{"formula": "Ba2Bi2O5(100)/Cu2HgSiS4(010) heterostructure", "xc": "r2SCAN+rVV10 with HSE06 band edges", "VBM of Ba2Bi2O5 relative to Cu2HgSiS4 [eV]": -1.98, "CBM of Ba2Bi2O5 relative to Cu2HgSiS4 [eV]": -0.893}
{"formula": "AlInP2(001) [zincblende (100)]/FeP2(101) heterostructure", "xc": "r2SCAN+rVV10 with HSE06 band edges", "VBM of AlInP2 relative to FeP2 [eV]": -0.519, "CBM of AlInP2 relative to FeP2 [eV]": 0.0536}
{"formula": "cubic HfO2(110)/cubic CdSe(110) heterostructure", "xc": "r2SCAN+rVV10 with HSE06 band edges", "VBM of HfO2 relative to CdSe [eV]": -2.02, "CBM of HfO2 relative to CdSe [eV]": 2.02}
{"formula": "LiNbO2(0001)/MgF2(100) heterostructure", "xc": "r2SCAN+rVV10 with HSE06 band edges", "VBM of LiNbO2 relative to MgF2 [eV]": 9.05, "CBM of LiNbO2 relative to MgF2 [eV]": 1.77}
{"formula": "cubic GaN(110)/cubic C(110) heterostructure", "xc": "r2SCAN+rVV10 with HSE06 band edges", "VBM of GaN relative to C [eV]": -0.99, "CBM of GaN relative to C [eV]": -3.29, "experiment": "C on GaN: Schottky barrier for holes 1.68 eV (film, 6.9e+17 carriers per cm³, p-type; CVD monolayer graphene contact annealed at 550 C; thermionic field emission fit, contact resistance vs temperature), Schottky barrier for electrons 0.73 eV (transferred CVD graphene contact, zero bias, thermionic emission J-V-T)"}
{"formula": "I-42m NiSi3P4(102) on F-43m ZnS(110)", "xc": "r2SCAN+rVV10 with HSE06 band edges", "VBM of NiSi3P4 relative to ZnS [eV]": 1.93, "CBM of NiSi3P4 relative to ZnS [eV]": -0.56}
{"formula": "AlP(110)/AlGaAs2(112) [zincblende (110)] heterostructure, coincidence cell 2", "xc": "r2SCAN+rVV10 with dielectric-dependent hybrid r2SCAN band edges", "remark": "not checked against measurements", "VBM of AlP relative to AlGaAs2 [eV]": -1.02, "CBM of AlP relative to AlGaAs2 [eV]": -0.33}
{"formula": "Li3As(0001)/Ga2AsP(100) [zincblende (110)] heterostructure", "xc": "r2SCAN+rVV10 with HSE06 band edges", "VBM of Li3As relative to Ga2AsP [eV]": -0.0237, "CBM of Li3As relative to Ga2AsP [eV]": -0.702}
{"formula": "MoSe2(0001)/Cu3TaSe4(110) heterostructure", "xc": "r2SCAN+rVV10 with HSE06 band edges", "VBM of MoSe2 relative to Cu3TaSe4 [eV]": -0.35, "CBM of MoSe2 relative to Cu3TaSe4 [eV]": -1.34}